Calculated properties

Within r2SCAN, the (10-12) surface of Ni3GaGeSi4 (P3m1) (no spin) is found to have a surface energy of 1.21 J/m2. Within r2SCAN, the (100) surface of Ba2TbNbO6 (I4/m) (11.9 Å film) is found to have a surface energy of 1.10 J/m2.